Simulation summary

1. C5As4 (R3c): rev-vdW-DF2 cell volume per atom 20.6 Å³/atom
2. a-Ti-Si-O (cation ratio Ti:Si = 67:33): r²SCAN+rVV10 (remark: a learned potential made the glass) density ρ 3.297 g/cm3, modulus of elasticity 86.7 GPa, average coordination number of the cations 4.85, average bond length d_avg 1.828 Å, formation energy relative to the pure elements -3.16 eV per atom
3. ScFeGe (P-62m): r2SCAN rigidity modulus 73 GPa, modulus of elasticity 181 GPa
4. Co₂FeMn (Fm3̄m): r2SCAN E_form -0.20 eV per atom
5. Cs2BaPtO4 (I-4m2): HSE03 (remark: doubtful) calculated band-gap energy 0.26 eV
6. Al₂Au₃Cu₂ (Immm): r2SCAN hyperbolic bandwidth 0.00 eV, mean interband ε″ (800–2500 nm) 31
7. Al₂InScN₄ (R3̄m): PBEsol B_0 224 GPa
8. Ru(0001) bonded to LaAlO₃(101̄4): r²SCAN+rVV10 interfacial separation 1.89 Å
9. In₂Au₃Ca (P6/mmm): r2SCAN E_form -0.41 eV per atom
10. Ta2V3Mn (R-3m): MACE-MPA-0 (machine-learned potential) lowest ω_opt(Γ) (< 0 if imaginary) 137.0 1/cm
11. HfGeBr₆ (C2/m): r²SCAN+rVV10 Ge quadrupolar coupling magnitude 26.0 MHz, Ge NQR frequency ν_NQR (highest line) 4.34 MHz
12. NiCoLa₁₁Sb₁₀Te(101̄) (P1): r2SCAN surface energy 0.88 J/m2
13. α-yttrium sulfide fluoride (P4/nmm), N incorporated on the S sublattice (N_S), at the chemical potential limit most favorable to the defect: r²SCAN with HSE06 band edges E_form (E_F at midgap) 2.29 eV
14. amorphous La69Hf26Zr5 oxide: r²SCAN+rVV10 (remark: a learned potential made the glass) isochoric specific heat capacity from harmonic phonons at 100 K 0.155 kJ/(kg K), isochoric specific heat capacity from harmonic phonons at 150 K 0.220 kJ/(kg K), isochoric specific heat capacity from harmonic phonons at 200 K 0.264 kJ/(kg K), isochoric specific heat capacity from harmonic phonons at 250 K 0.295 kJ/(kg K), isochoric specific heat capacity from harmonic phonons at 300 K 0.316 kJ/(kg K), isochoric specific heat capacity from harmonic phonons at 400 K 0.341 kJ/(kg K)
15. Sn₂Sr₅P₆ (Pbam), temp. 300 K: r²SCAN+rVV10 lattice thermal conductivity along the a axis within a single 100 nm grain 1.5 W m-1 K-1, lattice thermal conductivity κ_L of an individual 100 nm crystallite along the b axis 1.5 W m-1 K-1, intragrain lattice thermal conductivity along c for a grain size of 100 nm 3.4 W m-1 K-1
16. Sn₂OF₅ (C2/m): r²SCAN shifted to the HSE06 gap n(589 nm) at 16° from the a axis 1.67, index of refraction along b at a wavelength of 589 nm 1.72, principal refractive index at 589 nm (axis inclined 10° to c) 1.74